Computed values

compound & space group & case & theory & remark & result \\
\hline
tetragonal Sr$_2$Pd$_3$CuGa$_4$ & No. 115 & - & DFT (r2SCAN) & - & quadrupole coupling size (Cu) 18.5 MHz; highest NQR line (Cu) 9.23 MHz \\
Ra2PuS6 & P42/nmc & - & hybrid DFT (HSE06) & - & calculated least direct gap 1.55 eV \\
HIO3 & P212121 & electrons & HSE06+SOC & - & Seebeck coefficient at 300 K (doping 1e+18 per cm³) -540 μV/K; Seebeck coefficient at 300 K (doping 1e+19 per cm³) -344 μV/K; Seebeck coefficient at 300 K (doping 1e+20 per cm³) -160 μV/K; Seebeck coefficient at 300 K (doping 1e+21 per cm³) -44 μV/K \\
AlPSe4 & I222 & - & r²SCAN+rVV10 & - & energy above hull 18 meV/atom; cohesive energy 3.47 eV/atom; density 3.70 g/cm³ \\
orthorhombic Ni$_4$Al (100) & No. 74 & 7.6 Å thick & hybrid DFT (HSE06) & doubtful & work function 4.57 eV \\
monoclinic Al$_4$TiO$_8$ & No. 12 & - & DFT-LDA & doubtful & electron effective mass 1.86 electron masses \\
triclinic CsZnBP$_2$O$_8$ & No. 2 & - & r²SCAN+SOC & - & valence spin splitting 0.00 meV; valence spin splitting coefficient α 0.00 eV Å; conduction spin splitting 0.00 meV; conduction spin splitting coefficient α 0.00 eV Å \\
hexagonal Ti$_4$InN$_2$S & No. 187 & - & DFT (r2SCAN) & - & volume 13.3 Å³ per atom \\
monoclinic NiPt$_2$Se$_6$ & No. 12 & 300 K & r²SCAN+rVV10 & - & median free path (heat carriers) 130 nm; median speed (heat carriers) 2.4 km/s; median lifetime (heat carriers) 44 ps \\
strontium(10$\bar{1}$0) (P6$_3$/mmc)/Te$_2$SO$_7$(010) (Pmn2$_1$) & - & - & r²SCAN+rVV10 & - & shortest distance across 2.28 Å; interface dipole -3.31 eV \\
tetragonal Fe$_5$B$_2$As & No. 140 & - & DFT (r2SCAN) & - & field gradient Vzz (B) -0.16 ×10²¹ V/m²; field gradient's asymmetry (B) 0.40; quadrupole coupling size (B) 0.160 MHz; highest NQR line (B) 0.082 MHz; field gradient Vzz (As) 7.92 ×10²¹ V/m²; field gradient's asymmetry (As) 0.00 \\
monoclinic Y$_2$CrO$_6$ & No. 15 & - & DFT (r2SCAN) & - & energy above hull 0.0 meV/atom; cohesive energy 6.20 eV/atom; density 4.90 g/cm³ \\
orthorhombic MgIrAs & No. 62 & - & DFT (r2SCAN) & - & reflectance (450 nm) 42 %; reflectance (550 nm) 40 %; reflectance (633 nm) 45 %; reflectance (650 nm) 47 % \\
rhombohedral Y$_2$SeS & No. 160 & - & DFT (r2SCAN) & - & shear modulus 54.0 GPa; Young's modulus 135 GPa; Poisson ratio 0.25; density 5.28 g/cm³; hydrostatic bulk modulus 88.2 GPa; universal anisotropy index 0.30 \\
triclinic AgRhF$_6$ & No. 2 & - & DFT (r2SCAN) & - & field gradient Vzz (Ag) -13.1 ×10²¹ V/m²; field gradient's asymmetry (Ag) 0.29; field gradient Vzz (Rh) -15.6 ×10²¹ V/m²; field gradient's asymmetry (Rh) 0.36 \\
orthorhombic ScZnGa & No. 44 & - & DFT (r2SCAN) & - & elastic constant (C11) 204 GPa; elastic constant (C12) 50.3 GPa; elastic constant (C13) 48.1 GPa; elastic constant (C22) 128 GPa; elastic constant (C23) 43.4 GPa; elastic constant (C33) 185 GPa \\
rhombohedral SrAg$_6$F$_8$ & No. 148 & substitutional O on the F site (7-fold site), 1 out of 24 & DFT (r2SCAN) & - & net spin moment of the cell 1 μB; largest spin moment on one atom 0.318 μB \\
monoclinic C$_8$H$_4$MnO$_4$ & No. 13 & - & r²SCAN+rVV10 & - & formation energy -0.58 eV per atom \\
silver indium sulfide (101) (I$\bar{4}$2d)/magnesium silicon arsenide (101) (I$\bar{4}$2d) interface, fit 2 & - & - & r²SCAN+rVV10 & this method missed its lab check & valence offset (film less substrate) 0.27 eV; conduction offset (film less substrate) -0.39 eV \\
monoclinic TiSnS$_2$Se$_2$ & No. 12 & - & vdW-DF3-opt2 & - & formation energy -0.80 eV per atom \\
monoclinic FePS & No. 14 & substitutional N on the S site & r²SCAN with HSE06 band edges & - & emission width at 300 K (hole capture at charge -1) 0.26 eV \\
rhombohedral VWZr$_2$C$_4$ & No. 166 & - & PBEsol+DMFT & - & largest lasting moment of a d shell in the paramagnet 0.169 μB; largest instantaneous moment of a d shell 1.735 μB; mass enhancement of the quasiparticles 1.095 \\
Ta6RhIr & Pm-3 & - & DFT (r2SCAN) & - & superconducting temperature at other mu star (0.10) 0.00 K; superconducting temperature at other mu star (0.16) 0.00 K \\
monoclinic ScZrTe$_3$ & No. 12 & - & r²SCAN+rVV10 & - & mean interband ε2 from 800 to 2500 nm 6.8 \\
cubic Ca$_2$RhSb & No. 225 & - & a learned potential, on a structure that the potential relaxed and DFT didn't & - & volume by a learned potential, on a structure that it relaxed and DFT didn't 23.24 Å³ per atom; formation energy by a learned potential, on a structure that it relaxed and DFT didn't -0.530 eV per atom; energy above rivals by a learned potential, on a structure that it relaxed and DFT didn't 323 meV per atom \\
triclinic C$_{36}$H$_{34}$O$_2$ & No. 2 & - & r²SCAN+rVV10 & - & hole mass (along b) 3.0 m_e; hole mass (at 5° from the normal to the bc plane) 12 m_e \\
tetragonal MgMnGe & No. 129 & neutral missing Ge atom, Ge-rich growth conditions & DFT (r2SCAN) & - & formation energy 2.30 eV \\
tetragonal magnesium boron nitride & No. 123 & substitutional Be on the Mg site (4-fold site), 1 out of 12 & DFT (PBEsol) & - & substitution energy 0.81 eV \\
tetragonal MgCdSi$_2$P$_4$ & No. 82 & - & DFT-LDA & - & volume 20.4 Å³ per atom \\
rhombohedral ZnAlPSe & No. 160 & substitutional Li on the Zn site & r²SCAN with HSE06 band edges & further charges may be stable & unpaired electrons (charge 0) 1; unpaired electrons (charge -1) 0.00 \\
hexagonal HfZrBiP & No. 187 & - & DFT (r2SCAN) & - & plasma frequency 2.36 eV; rms Fermi velocity 4.33 ×10⁵ m/s; resistivity times mean free path 42.9 ×10⁻¹⁶ Ω m²; lowest plasma frequency 2.15 eV; highest plasma frequency 2.45 eV; resistivity times mean free path along best axis 39.6 ×10⁻¹⁶ Ω m² \\
CoMn3(PO4)4 & Pm & - & r²SCAN+U & - & energy above hull 27 meV/atom; density 3.68 g/cm³ \\